DFT results

crystal  space group  method  result
Y4FeSn  #2  r2SCAN meta-GGA  density of states at the Fermi level with spin-orbit coupling 0.48 per eV per atom
Sr8Ag2Ga  #8  r2SCAN meta-GGA  formation energy per atom -0.12 eV atom⁻¹
EuPt4B  P6/mmm  r2SCAN meta-GGA  reflectance (λ = 450 nm) 51 %; reflectance (λ = 550 nm) 57 %; reflectance (λ = 633 nm) 56 %; reflectance (λ = 650 nm) 56 %
Y2RhPd  #26  r2SCAN meta-GGA  mean Bader charge on yttrium atoms 1.63 e; mean Bader charge on rhodium atoms -1.72 e; mean Bader charge on palladium atoms -1.54 e